Calculated properties

With LDA, we obtain for wurtzite InN (P63mc) a volume of the unit cell of 60.20 Å³, a number of atoms in the cell of 4 and a volume per atom of 15.05 Å³.
With r2SCAN, we obtain for CsCdInF6 (Imma) a cell volume of 694.8 Å³, a number of formula units Z of 4 and a volume per atom of 19.30 Å³.
With PET-OMat-S+D3(BJ) (machine-learned potential), we obtain for AgO4I (I-42m) a unit cell volume of 192.6 Å³ and a number of atoms in the cell of 12.
Calculations on ordered GaSe0.5S1.5 (P1) with HSE06 yield a volume of the unit cell of 143.5 Å³, a number of atoms in the cell of 6 and a volume per atom of 23.92 Å³.
Calculations on Ba2V4Te3O18 (C2/c) with r²SCANh yield a cell volume V of 1646 Å³ and a number of atoms in the cell of 108.
With PBE, we obtain for sodium yttrium bromide (C2/m) a unit cell volume (20 atoms) of 656.0 Å³ and a volume per atom of 32.80 Å³.
With PBEsol, we obtain for CaSn2S3 (P-3m1) a unit cell volume of 141.8 Å³ and a number of atoms in the cell of 6.
With SCAN, we obtain for KMgSbCl6 (P312) a unit cell volume of 262.1 Å³ and a number of formula units Z of 1.
Calculations on Sr2HfRuO6 (P4/mmm) with PBE yield a conventional cell volume of 132.8 Å³ and a number of formula units Z of 1.
With r2SCAN, we obtain for cubic Laves phase CaPt2 a cell volume V of 449.4 Å³, a number of atoms in the cell of 24 and a volume per atom of 18.73 Å³.
With PET-MAD-S 1.6 (machine-learned potential), we obtain for polonium (Pm-3m) a cell volume (1 atom) of 36.83 Å³ and a volume per atom of 36.83 Å³.
Calculations on LaCuIn3 (Fmm2) with HSE06 yield a unit cell volume (20 atoms) of 481.5 Å³ and a volume per atom of 24.08 Å³.